DFT results

## cubic Tl2PtCl6(111)/rhombohedral CrGeTe3(0001) interface
r2SCAN+rVV10 with HSE06 band edges results
valence band offset (Tl2PtCl6 relative to CrGeTe3): -2.13 eV

## monoclinic K3NpTi2Te6 (C2/m, No. 12)
r2SCAN+rVV10 results
magnetic moment on the neptunium atom: 3.79 Bohr magnetons
magnetic moment on the titanium atom: 0.99 Bohr magnetons